Simulation summary

| crystal | symmetry | method | S_vib at 50 K [J/(mol K)] | S_vib at 100 K [J/(mol K)] | S_vib at 200 K [J/(mol K)] | S_vib at 298 K [J/(mol K)] | S_vib at 600 K [J/(mol K)] | S_vib at 1000 K [J/(mol K)] |
|---|---|---|---|---|---|---|---|---|
| Cs₃Cu₂Br₅ | Pnma | r2SCAN+rVV10 | 138 | 272 | 431 | 528 | 701 | 828 |
| HgSbP | P3m1 | r2SCAN+rVV10 | 27.9 | 60.6 | 104.7 | 132.9 | 183.9 | 222.0 |